1. monoclinic S4SnV [No. 12]: HSE06 (remark: another spin order may be lower) net magnetic moment 1.02 μB/formula unit
2. USb2 [P4/nmm]: r²SCAN+rVV10 net magnetic moment 0.00 μB/formula unit
3. hexagonal CNaY2 [No. 194]: r2SCAN net magnetic moment 1.55 μB/formula unit
4. tetragonal As2Sn2Zn [No. 141]: r²SCAN+rVV10 net magnetic moment 0.00 μB/formula unit
5. tetragonal H4MnV [No. 123]: r2SCAN net magnetic moment 0.00 μB/formula unit
6. MgCO3 [P6322]: r²SCAN0 net magnetic moment 0.00 μB/formula unit
7. orthorhombic BaCu2S4Ti [No. 40]: r²SCAN+rVV10 net magnetic moment 0.00 μB/formula unit
8. VMnBe4 [P-3m1]: r2SCAN net magnetic moment 0.00 μB/formula unit
9. monoclinic C9H6Cu3O9 [No. 11]: r²SCAN+rVV10 net magnetic moment 1.00 μB/formula unit
10. trigonal MnNaTe2 [No. 149]: r2SCAN net magnetic moment 4.0 μB/formula unit
11. ErY3Cu4Ge4 [P-3m1]: r²SCAN+rVV10 (remark: 4f moments left out) net magnetic moment 0.00 μB/formula unit
12. tetragonal Au9MnTa2 [No. 123]: HSE06 (remark: another spin order may be lower) net magnetic moment 9.32 μB/formula unit
13. cubic CdLu2O4 [No. 227]: r2SCAN net magnetic moment 0.00 μB/formula unit
14. hexagonal Al3IrTi2 [No. 194]: r2SCAN net magnetic moment 2.33 μB/formula unit
15. trigonal aluminum thallium sulfate (TlAl(SO4)2) [No. 164]: r2SCAN net magnetic moment 0.00 μB/formula unit
16. monoclinic F6OSr2V [No. 9]: r2SCAN (remark: another spin order may be lower) net magnetic moment 1.0 μB/formula unit
17. orthorhombic B3V2 [No. 63]: r²SCAN+rVV10 net magnetic moment 0.00 μB/formula unit
18. orthorhombic At2Fe [No. 72]: r²SCAN+rVV10 net magnetic moment 0.00 μB/formula unit
19. Li4Pd3Bi3 [I-4m2]: r2SCAN net magnetic moment 0.00 μB/formula unit
20. tetragonal Cu2InSe4Tl [No. 82]: r²SCAN+rVV10 net magnetic moment 0.00 μB/formula unit
21. trigonal I6NpTi [No. 162]: r²SCAN+U+rVV10 net magnetic moment 3.00 μB/formula unit
22. trigonal MnO2Zn [No. 156]: PBEsol (remark: other calculations of this phase find no net moment) net magnetic moment 4.96 μB/formula unit
23. hexagonal BBe3CaRh6 [No. 187]: PBE net magnetic moment 0.38 μB/formula unit
24. Ni2In-type GaMnPt: r2SCAN net magnetic moment 4.07 μB/formula unit